First-principles data

| crystal | space group | theory | result |
|---|---|---|---|
| L21 Ni2TiGa | - | OFR2 | unit cell volume (Z = 4) 196.8 Å³ |
| Co6BPb2 | P-62m | PET-OMat-S (machine-learned potential) | conventional cell volume 122.5 Å³; number of formula units Z 1 |
| CsRbSb2STe3 | P1 | PET-MAD-S 1.6 (machine-learned potential) | unit cell volume 341.5 Å³; number of atoms in the cell 8; volume per atom 42.69 Å³ |
| SnSi4C5 | R3m | r2SCAN | unit cell volume (hexagonal axes) 342.4 Å³; number of formula units Z 3 |
| SnHg2Zn3Se6 | C2 | PBEsol | conventional cell volume (Z = 2) 505.7 Å³ |
| Ca12Ag6Ga | Im-3 | r2SCAN | unit-cell volume 1147 Å³; number of formula units Z 2 |
| ordered Sn0.25Ge0.75 | P-3m1 | PET-OMat-S (machine-learned potential) | unit cell volume 216.2 Å³; number of atoms in the cell 8 |
| CsTlPb2F6 | R3 | PBE | unit cell volume (hexagonal axes) 675.9 Å³; number of atoms in the cell 30 |
| Pt2AgGa2 | P-3m1 | r2SCAN | unit-cell volume (Z = 1) 85.77 Å³ |
| LiGaGe | P63mc | rSCAN | unit-cell volume 103.3 Å³; number of formula units Z 2 |
| La2Au5Ge3 | P4mm | r2SCAN | cell volume 213.0 Å³; number of formula units Z 1 |
| Sc3SiS2 | Immm | HSE06 | conventional cell volume (12 atoms) 222.5 Å³ |